[DFT (LDA)] Hf3FeRh2 [No. 123]: density of states within about 0.2 eV of the Fermi level = 0.874 states/eV per atom, spin polarisation near the Fermi level = 10.39 %, largest spin moment on one atom = 0.800 μB
[DFT-r2SCAN] HfTa2Ir9 [P4/mmm]: shear modulus = 207 GPa, Young's modulus = 515 GPa, Poisson ratio = 0.24, density = 21 g/cm³, hydrostatic bulk modulus = 332 GPa, universal anisotropy index = 0.35
[r2SCAN+D3(BJ)] C6H16CoN10O8 [No. 2], +3.6% biaxial strain in the (001) plane, other dimensions held: computed band gap = 2.0 eV
[r2SCAN+rVV10] GdTe3 [No. 63]: barrier to sliding = 3.99 meV/Å²